- Zn2Te3O8(111) (C2/c), outermost layer Te, subsurface ZnO3: r²SCAN isotropic part of the surface stress tensor (positive for tension) 0.1 N/m
- BaLa2S4 (Pnma), (001) surface, ending in S over S and Ba: r2SCAN+rVV10 isotropic part of the surface stress tensor (positive for tension) 0.1 N/m
- BaPd2As2(001) (P4/mmm), outermost layer a half-occupied layer of Ba, subsurface As: r²SCAN isotropic part of the surface stress tensor (positive for tension) 0.4 N/m
- W3Mo(001) (P2/m), outermost layer a half-occupied layer of Mo, subsurface W: r²SCAN isotropic part of the surface stress tensor (positive for tension) 3.0 N/m
- tetragonal spinel Mn2TiO4(110), outermost layer a half-occupied layer of Mn, subsurface O: r2SCAN+U isotropic part of the surface stress tensor (positive for tension) 0.3 N/m
- Cs3In2Br9 (P63/mmc), (10-10) surface, ending in half a plane of Cs over Br: r2SCAN+rVV10 isotropic part of the surface stress tensor (positive for tension) 0.0 N/m
- TbZn(111) (Pm-3m), outermost layer a half-occupied layer of Zn, subsurface Tb: r²SCAN isotropic part of the surface stress tensor (positive for tension) 1.3 N/m
- V2C(0001) (P-3m1), outermost layer V, subsurface C: r²SCAN isotropic part of the surface stress tensor (positive for tension) 0.2 N/m
- hexagonal Ni3N(10-10), outermost layer Ni2N, subsurface 2 Ni: r²SCAN isotropic part of the surface stress tensor (positive for tension) 1.6 N/m
- VO2(010) (Pbca), outermost layer O, subsurface V: r²SCAN isotropic part of the surface stress tensor (positive for tension) -3.1 N/m
- Sc4SbTe4(31-2) (C2/m), outermost layer Sc4SbTe4, subsurface Sc4SbTe4: r2SCAN+rVV10 isotropic part of the surface stress tensor (positive for tension) 1.0 N/m
- MgZnSe2(001) (P-4m2), outermost layer a half-occupied layer of Zn, subsurface Se: r2SCAN+rVV10 isotropic part of the surface stress tensor (positive for tension) -0.3 N/m